DFT results

compound	symmetry	method	result
InOF	Fddd	r2SCAN	conventional cell volume 605.8 Å³; number of formula units Z 16
HfMoN2	P-6m2	PBE	conventional cell volume 44.16 Å³; number of atoms in the cell 4; volume per atom 11.04 Å³